Crystal & Symmetry & Functional & Remark & Result \\
\hline
CdHg₂O₆Se & P1̄ & r2SCAN & without LO-TO splitting & top optical phonon 883 cm⁻¹ \\
Au₂CeGa₂ & I4/mmm & r²SCAN+SOC & - & largest orbital moment on one atom, in size 0.336 μB \\
As₃GeLa₂Pd₄ & P4̄m2 & r2SCAN & metallic, and in good metals electrons carry most of the heat & bulk over shear modulus 3.21; longitudinal sound speed 4.42 km/s; transverse sound speed 2.07 km/s; mean sound speed 2.33 km/s; Debye temperature 258 K; minimum lattice thermal conductivity 0.66 W/(m K) \\
C₁₄H₁₁KO₄ & C2/c & r²SCAN+rVV10 & - & energy above hull 145 meV/atom; cohesive energy 5.25 eV/atom; density 1.58 g/cm³ \\